LDA run on tetragonal Cu4Ta3 (I4/mmm, tetragonal) finished: cell volume (14 atoms) = 193.1 Å³
GGA-PBEsol run on monoclinic VNbO5 (Cc, monoclinic) finished: cell volume = 312.5 Å³, number of formula units Z = 4, volume per atom = 11.16 Å³
r²SCAN run on CsNaAs2 (P212121) finished: cell volume V = 534.4 Å³, number of atoms in the cell = 16
SevenNet-0 (machine-learned potential) run on B2 CdNd finished: cell volume V = 57.69 Å³, number of atoms in the cell = 2
GGA-PBEsol run on tetragonal VAlGe (P4/nmm, tetragonal) finished: unit cell volume (Z = 2) = 91.01 Å³
GGA-PBEsol run on γ-AgI finished: cell volume = 268.0 Å³, number of atoms in the cell = 8
GGA-PBE run on PtPdCo2 (Pmmm) finished: unit-cell volume (4 atoms) = 53.77 Å³
r2SCAN+rVV10 run on Ta2Se3 (P21/m) finished: unit cell volume = 199.3 Å³, number of atoms in the cell = 10
PET-OMAD-S (machine-learned potential) run on Ag2Zn3Ga2 (C2/m) (remark: doubtful: it relaxed to a cell whose proportions differ from the given one's by over 8%) finished: cell volume (14 atoms) = 217.1 Å³
GGA-PBEsol run on monoclinic In2MgSb (Cm, monoclinic) finished: conventional cell volume (8 atoms) = 203.5 Å³
SevenNet-0 (machine-learned potential) run on K2NaP (P63/mmc) finished: volume of the unit cell (8 atoms) = 249.9 Å³
r2SCAN+rVV10 run on Cs2BaMgCl6 (Fm-3m) finished: unit cell volume (40 atoms) = 1290 Å³
WC run on MgCuZn (Imma) finished: volume of the conventional unit cell (12 atoms) = 174.9 Å³
GGA-PBEsol run on monoclinic BiTl2P2S7 (C2/c, monoclinic) finished: conventional cell volume = 2425 Å³, number of formula units Z = 8, volume per atom = 25.26 Å³
r²SCAN run on orthorhombic ZnPb2SSe2 (Imm2, orthorhombic) finished: conventional cell volume = 297.7 Å³, number of atoms in the cell = 12
MACE-MPA-0 (machine-learned potential) run on tetragonal TiZrHf2O8 (I-42m, tetragonal) finished: volume of the unit cell = 269.3 Å³, number of formula units Z = 2
SCAN run on Ba6SbB3S12 (P21/c) finished: volume of the conventional unit cell (Z = 4) = 2278 Å³
r²SCAN run on YHfB4 (Pmmm) finished: unit-cell volume (6 atoms) = 65.76 Å³
r²SCAN run on tetragonal Ca4SbTe2Cl (I4/mmm, tetragonal) finished: unit cell volume = 500.0 Å³, number of formula units Z = 2
r²SCAN run on monoclinic AuAgBa5 (P21/m, monoclinic) finished: volume of the conventional unit cell = 678.2 Å³, number of formula units Z = 2
r²SCAN run on orthorhombic In4Ni2MgCa (Amm2, orthorhombic) finished: cell volume V (Z = 2) = 322.8 Å³
r2SCAN+U run on triclinic Fe2Co2Cs3O8 (P1, triclinic) finished: volume of the conventional unit cell (Z = 1) = 285.5 Å³
MACE-MPA-0 (machine-learned potential) run on BaOsGeO6 (P312) finished: volume of the conventional unit cell = 136.5 Å³, number of atoms in the cell = 9
PET-OMat-S (machine-learned potential) run on tetragonal CrRb2Br4 (I4/mmm, tetragonal) finished: conventional cell volume (14 atoms) = 490.3 Å³